Computed values

r2SCAN+rVV10 predicts that δ-NiIn has a magnetic moment per formula unit of 0.00 μB. r2SCAN+U gives B8 MgO a total magnetic moment of 0.00 μB per formula unit. r2SCANh predicts that CaB2O4 (Pbcn) has a net magnetic moment of 0.00 μB per formula unit. r2SCAN+U gives perovskite KVF3 a total magnetic moment of 0.00 μB per formula unit. r2SCANh predicts that TlAl15Sn8O32 (P1) has a total spin moment of 0.00 μB per formula unit. r2SCAN+rVV10 gives Ca4SbAs (I4mm) a total spin moment of 0.00 μB/formula unit. r2SCAN+rVV10 predicts that NaAgSc2O4 (P2/m) has a total spin moment of 0.00 μB/formula unit. r²SCAN predicts that GdAu4Sn (F-43m) has a M_tot per f.u. of 0.00 μB. r²SCAN predicts that Mg2Co5Ge4 (Fmmm) has a magnetic moment per formula unit of 0.98 μB. PBE predicts that Co3Pd (P-6m2) has a net moment of 5.46 μB/formula unit. PBEsol+SOC gives UCuSb (P6_3/mmc) (remark: another spin order may be lower) a net magnetic moment of 2.12 μB/formula unit. HSE06 predicts that NbCr2Se6 (C2/m) has a total spin moment of 5.46 μB/formula unit.